DFT results

MgAs2O6 (space group P-31m, trigonal); SevenNet-l3i5 (machine-learned potential); minimum optical phonon frequency ω_min at the Γ point (imaginary modes negative): 167.9 1/cm
FeMn2Ta3 (space group P4/mmm, tetragonal), in the unit cell of V3Mn2Fe; r²SCAN; minimum optical phonon frequency ω_min at the Γ point (imaginary modes negative): 92.86 1/cm